DFT results

Y₂UO₆ (Immm, no. 71); r²SCAN+D4; net magnetic moment μ 0.0 μB/atom
U₃ZrP₂N₄ (P3̄m1, no. 164); r²SCAN; E_f -1.6 eV per atom
Li₂IrH₂ (I4/mmm, no. 139); r²SCAN; E_f -0.3 eV per atom
Pd₂PTe₂ (P3̄m1, no. 164); a learned potential, on a structure that the potential relaxed and DFT didn't; MLIP-relaxed volume (no DFT relaxation) 20.33 Å³/atom; energy of formation ΔEf from a machine-learned interatomic potential at the geometry optimized with that potential rather than DFT -0.168 eV per atom; ML-potential decomposition energy (negative if stable, structure relaxed by the potential and not by DFT) 258 meV atom⁻¹
Ti₃AlC₂ (P6₃/mmc, no. 194); PW91; average DOS within approximately ±0.4 eV of the Fermi level 0.325 states/eV per atom
delafossite CuAlO₂ (R3̄m, no. 166); PBEsol (remark: doubtful); lattice thermal conductivity parallel to c (300 K) 70.92 W/m-K [expt.: thermal conductivity = 3.5 W/(m K) (delafossite, 298 K, bulk material)]
PbSn₂F₆ (P1̄, no. 2); r²SCAN+rVV10; mass per unit volume 6.04 g/cc; cohesive energy of the solid 4.18 eV per atom
BaMn₂Sb₂ (P3̄m1, no. 164); r²SCAN+rVV10; mass per unit volume 5.47 g/cc; cohesive energy of the solid 3.63 eV per atom